We ran HSEsol on WHg2Se2 [R3m] and found that its cell volume (hexagonal axes) is 338.0 Å³ and its number of formula units Z is 3.
When V2ZrHfSi2Ge2 [Pmm2] is calculated with DFT-PBEsol, the cell volume is 254.1 Å³, the number of formula units Z is 2 and the volume per atom is 15.88 Å³.
We ran DFT-PBEsol on Rh2Mg2Sr [P4/mbm] and found that its cell volume is 184.8 Å³ and its number of atoms in the cell is 10.
When Sr6GeO8 [Fm-3m] is calculated with hybrid DFT (HSE06), the cell volume (Z = 4) is 1006 Å³.